Formula; Space group; Method; Remark; p-type limit of EF − EV [eV]; n-type doping limit below the CBM [eV]
monoclinic sodium platinum titanium oxide (Na₄Pt₃TiO₈); C2/m, monoclinic; r2SCAN with HSE06 band edges; only lower bounds; -0.38; 1.54
tetragonal sodium zinc phosphide (NaZnP); P4/nmm, tetragonal; r2SCAN with HSE06 band edges; -; -0.61; 0.46
YF3; P63/m; r2SCAN with HSE06 band edges; only lower bounds; 0.79; 1.06
Mo2SeS3; P3m1; r2SCAN+rVV10 with HSE06 band edges; only lower bounds; -1.23; -1.19